Simulation summary

DFT (PBEsol) predicts that PdNi2 [Immm] has a current-weighted electron mean free path at room temperature of 64 nm and a current spin polarization (majority spin positive) of 79 %.

DFT (PBEsol) predicts that AlFe6Ge [P4/mmm] has a current-weighted electron mean free path at room temperature of 23 nm and a current spin polarization (majority spin positive) of 40 %.

DFT (PBEsol) gives Ni8Ge [I4/mmm] a current-weighted electron mean free path at room temperature of 23 nm and a current spin polarization (majority spin positive) of 59 %.

DFT (PBEsol) predicts that hcp Ni [P63/mmc] has a current-weighted electron mean free path at room temperature of 57 nm and a current spin polarization (majority spin positive) of 85 %.